K2Cd(SeO3)2 [R-3m], Cd on K's site
functional: r²SCAN with HSE06 band edges
trap level Et − Ev (+/0): 3.13 eV
trap depth Ec − Et (+/0): 2.33 eV
trap level Et − Ev (0/-): 3.53 eV
trap depth Ec − Et (0/-): 1.94 eV
trap level Et − Ev (-/3-): 4.94 eV
trap depth Ec − Et (-/3-): 0.53 eV

Al3O3(PO4) [R3m, no. 160]
functional: r2SCAN
E_compound − E_competing phases: 18 meV/atom

YAuTe2 (01-12) [P3m1, no. 156]
functional: r2SCAN
γ_surf: 0.18 J m-2

FeCuSi [Cmcm, no. 63], at p = 4 GPa
functional: PBEsol
a: 3.906 Å
b: 6.774 Å
lattice parameter c: 4.939 Å
crystal density: 7.497 g/cm3
average nearest-neighbor distance: 2.327 Å
distance from iron to the closest atom in its first coordination shell: 2.470 Å

KAuBr2Cl2 [C2/c, no. 15]
functional: HSE06
calculated energy gap: 2.34 eV

Mg2TaN3 [C2/m, no. 12], Tm incorporated on the Mg sublattice, on the 4g position, fractional coordinates 0, 0.34, 0
functional: r²SCAN with HSE06 band edges
remark: further charges may be stable; 4f levels left out
trap level Et − Ev (+/0): 2.13 eV
trap depth Ec − Et (+/0): 0.00 eV

BaIrNiAs2 (1 0 0) [I-4m2, no. 119], 10.0 Å thick layer
functional: PBEsol
calculated energy gap: 0.00 eV

HgBe2In2Cl6 [P-1, no. 2]
functional: r²SCAN+rVV10
main component Vzz of the EFG tensor at Be: 0.25 ×10²¹ V/m²
electric field gradient asymmetry η at the beryllium nucleus: 0.70
magnitude of e²qQ/h at the Be site: 0.318 MHz
Be NQR frequency ν_NQR (highest line): 0.172 MHz
electric field gradient asymmetry η at the indium nucleus: 0.99